FeRh3Ir12 (space group P4/mmm)
functional: r2SCAN
heat of formation: -0.03 eV/atom

C24H28B2CaN16O2 (space group P-1)
functional: r2SCAN+rVV10
C45: -1.7 GPa
C46: -1.5 GPa
C56: -4.7 GPa

Nb3Co8Pt (space group P3m1)
functional: r2SCAN
average volume per atom: 12.8 Å3/atom

La2CuAl7 (space group P-4m2)
functional: r2SCAN
real part of the relative permittivity at 633 nm: -4.1
optical dielectric constant (imaginary part, 633 nm): 30

YCoB2 (space group Pnma)
functional: r2SCAN
mean Y on-site force constant: 200 N/m
mean Co on-site force constant: 162 N/m
mean B on-site force constant: 231 N/m

RbCO2N4 (space group C2/c)
functional: r2SCAN+rVV10
mass per unit volume: 2.84 g/cm³
energy relative to competing phases: 663 meV per atom
cohesive energy (E_coh): 4.40 eV/atom

Ta6C2N (space group P-31m)
functional: r2SCAN+rVV10
mass per unit volume: 15.36 g/cm³
energy relative to competing phases: 12 meV per atom
cohesive energy (E_coh): 8.64 eV/atom
electronic DOS g(E_F): 0.28 per eV per atom

BaRuTeO6 (space group P312)
functional: r2SCAN
separation of the two highest valence bands in the VBM spin channel: 0.63 eV

NaCaLaCl6 (space group P3)
functional: HSE06
frequency of the lowest Γ-point optical mode (negative values denote imaginary frequencies): 63.28 cm-1

(100)-oriented Ag2ZnP2O7 surface (space group P4_2/mnm), top layer AgO2, then AgP2O2
functional: r2SCAN
vertical relaxation of surface silver (negative towards the centre of the slab): 0.28 angstrom
vertical relaxation of surface oxygen (negative towards the centre of the slab): -0.03 angstrom

BaCaMgBr6 (space group P-31c)
functional: r2SCAN+rVV10
hull distance: 52 meV per atom
cohesive energy (E_coh): 3.82 eV/atom
mass per unit volume: 3.72 g/cm³

MgNiPdF6 (space group P42nm)
functional: r2SCAN+U
magnetic moment per atom: 0.00 μB/atom

Cr3Pt5 (space group P4/mmm)
functional: PET-OMat-S (machine-learned potential)
remark: doubtful: it relaxed to a cell whose proportions differ from the given one's by over 8%
frequency of the lowest Γ-point optical mode (negative values denote imaginary frequencies): 42.44 cm-1

ZnSe2(110) on As2Se3(010)
functional: r2SCAN+rVV10
work of separation: 0.345 J/m²
minimum interfacial distance: 3.09 angstrom
interface dipole potential: 0.295 eV

ZnCoTeO6 (space group P-31c)
functional: HSE06
theoretical direct band gap: 2.61 eV
theoretical E_g^SOC: 2.60 eV

BiTh2O2 (space group I4/mmm)
functional: r2SCAN
compression modulus: 119 GPa

K2TlYO4 (space group P2/m)
functional: r2SCAN
n-type DOS effective mass: 0.37 m₀
effective density of states at the conduction band edge at room temperature: 5.7e+18 per cm³
CB1–CB2 separation: 3.25 eV
hole eff. mass: 2.3 m₀
m*_DOS,h: 6.2 m₀
effective density of states in the valence band at room temperature: 3.9e+20 per cm³

melt-quenched amorphous Te68Sb23Sn9
functional: r2SCAN with HSE06's shift
remark: a learned potential made the glass; this method failed a lab check: Tauc gap, between like materials
theoretical Tauc gap: 0.250 eV

GeSi2Te4SeS (space group I2_12_12_1)
functional: the study of doping limits (r2SCAN+rVV10, against HSE06's band edges)
p-type doping limit above the VBM: 0.10 eV
depth of the n-type pinning level below the bottom of the conduction band: -0.22 eV

β-TeO2 (space group Pbca)
functional: r2SCAN
mass per unit volume: 5.50 g/cm³
energy relative to competing phases: 33 meV per atom
cohesive energy (E_coh): 3.67 eV/atom
experiment: density 5.9 g/cm³ (tellurite, specific gravity of mineral); TeO2 (P41212): cohesive energy 3.57 eV per atom (heats of formation)

MgGeF6 (space group P312)
functional: r2SCAN shifted to the HSE06 gap
long-wavelength refractive index: 1.43
electronic part of the relative permittivity (ε_el): 2.04
index of refraction at 589 nm: 1.43
long-wavelength birefringence: 0.002
Δn at 589 nm: 0.002
Abbe no.: 120

Rb2BaCd2SeS3 (space group Cm)
functional: r2SCAN
remark: doubtful
hole effective mass m_h* harmonically averaged over directions: 1.123 m₀

Ba2CrO4 (space group P2_1/c), T = 300 K
functional: r2SCAN+U
κ_lat (a axis): 0.81 W/(m K)
κ_L along b: 1.2 W/(m K)
lattice thermal conductivity along [001]: 0.76 W/(m K)

diamond cubic Si (space group Fd-3m), holes
functional: r2SCAN+SOC
remark: The undoped crystal's own electrons and holes change the coefficient by 10 μV/K or more up to 10¹⁹ per cm³ at 900 K, and the second set's often at heavier doping and lower temperature too. Those values hang on the gap, and on giving electrons and holes the same relaxation time. r2SCAN usually makes a gap too narrow. HSE06 gives these bands a gap of 1.13 eV
S (300 K, doping 1e+18 cm⁻³): 505 μV/K
S (300 K, doping 1e+19 cm⁻³): 311 μV/K
S (300 K, doping 1e+20 cm⁻³): 137 μV/K
S (300 K, doping 1e+21 cm⁻³): 35 μV/K